Simulation summary

formula; symmetry; experimental value; method; incompressibility [GPa]
LiNO3; R-3c; bulk modulus 40 GPa; PET-OMAD-S (machine-learned potential); 43
fluorite-type barium dichloride; -; BaCl2 (Pnma): bulk modulus 47.2 GPa; PBEsol; 34
TiCuAl4; I4/mmm; -; PET-OMAD-S (machine-learned potential); 81
Ti2VCN2; I4/mmm; -; r²SCAN; 297